compound, symmetry, case, method, remark, result
monoclinic rubidium lanthanum plutonium sulfide (Rb3La2PuS6), "C2/m, monoclinic", -, r2SCAN+rVV10, -, distance to the next valence band of its spin 0.00 eV; distance to the valence top of the other spin 1.50 eV
tetragonal intermetallic VAg, "P4/nmm, tetragonal", -, DFT (r2SCAN), -, density of states within about 0.2 eV of the Fermi level 0.886 states/eV per atom
trigonal Nb2Ta2CN, "P3m1, trigonal", under biaxial strain of +1% in the (0001) plane, DFT-PBEsol, -, lowest optical phonon at the zone centre (negative if imaginary) 72.40 cm⁻¹
C12H17NOZn, P-1, -, r2SCAN+rVV10, -, hole mass (at 8° from b) 4.5 m_e; hole mass (at 20° from [1−11]) 15 m_e; hole mass (at 14° from [10−1]) 32 m_e
orthorhombic Ba3P4 (110)/cubic CrN (100), -, -, r2SCAN+rVV10, -, work of separation 0.83 J/m²; shortest distance across 2.48 Å; interface dipole -0.99 eV
rhombohedral NbCu3SeS3, "R3m, rhombohedral", -, r2SCAN shifted to the HSE06 gap, -, refractive index at long wavelengths 2.58; electronic permittivity 6.66; refractive index at 589 nm 2.80; birefringence at long wavelengths 0.038; birefringence at 589 nm 0.051; onset of direct absorption at 1 per μm 3.06 eV
Cs15NaPd8I16Cl32, Cm, -, HSEsol, -, volume 33 Å³/atom
tetragonal Ir5Mg2B2As, "P4/mbm, tetragonal", holes, r2SCAN+SOC, "The undoped crystal's own electrons and holes change the coefficient by 10 μV/K or more up to 10²¹ per cm³ at 300 K, up to 10²¹ at 600 K and up to 10²¹ at 900 K, and the second set's often at heavier doping and lower temperature too. Those values, of which some even have their sign reversed, hang on the overlap, and on giving electrons and holes the same relaxation time. r2SCAN can close a real gap", Seebeck coefficient at 300 K (doping 1e+18 per cm³) -3 μV/K; Seebeck coefficient at 300 K (doping 1e+19 per cm³) -3 μV/K; Seebeck coefficient at 300 K (doping 1e+20 per cm³) -3 μV/K; Seebeck coefficient at 300 K (doping 1e+21 per cm³) -3 μV/K
"amorphous aluminum silicon zirconium oxide (Si/(Al+Si+Zr) = 0.37, Zr/(Al+Si+Zr) = 0.11)", -, -, r2SCAN+rVV10, a learned potential made the glass, density 3.112 g/cm³; Young's modulus 112.630 GPa; mean coordination of the cations 4.521; mean bond length 1.791 Å; formation energy -3.137 eV/atom
Sr2TeSe2, I4/mmm, at 1 GPa, PET-MAD-S 1.6+D3(BJ) (machine-learned potential), -, volume 29 Å³/atom
Mo5As4, I4/m, -, DFT (r2SCAN), "metallic, and in good metals electrons carry most of the heat", electronic thermal conductivity by Wiedemann Franz at 300 K 16 W/(m K); bulk over shear modulus 1.79; longitudinal sound speed 5.77 km/s; transverse sound speed 3.26 km/s; mean sound speed 3.63 km/s; Debye temperature 421 K; minimum lattice thermal conductivity 1.0 W/(m K)
Zn8SeTe7, Pmm2, -, DFT-PBEsol, -, volume 27 Å³/atom
Rb2BeO2, I4/mmm, on the lattice of K2BeO2, hybrid DFT (HSE06), -, calculated band gap 4.5 eV
m-zirconia, -, Cl_O-Si_Zr associate, hybrid DFT (HSE06), shallow levels aren't counted, lowest stable charge -1 e
Pd (111)/ZrSiO4 (101) stack, -, -, r2SCAN+rVV10, -, spacing 2.26 Å
tetragonal scandium manganese cobalt silicide (ScMnCoSi2), "P4/nmm, tetragonal", -, DFT (r2SCAN), -, formation energy -0.6 eV/atom